First-principles data

compound & symmetry & functional & result \\
\hline
ThCuSi & P-6m2, No. 187 & r²SCAN & site moments (Th) 0.17 μB \\
Ag2PbGeF8 & P2/m, No. 10 & r²SCAN shifted to the HSE06 gap & refractive index at 589 nm (at 26° from c) 1.65; refractive index at 589 nm (along b) 1.66; refractive index at 589 nm (at 34° from a) 1.69 \\
half-Heusler MnIrSb & F-43m & r²SCAN & electrons per atom (filled shells, Sb 5p) 3.5; band centre from the Fermi level (filled shells, Sb 5p) -4.10 eV \\
Fe8Al2Si & C2/m, No. 12 & r²SCAN & elastic constant (C44) 55.7 GPa; elastic constant (C55) 43.3 GPa; elastic constant (C66) 71.0 GPa; elastic constant (C15) -43.1 GPa; elastic constant (C25) 35.7 GPa; elastic constant (C35) -11.1 GPa \\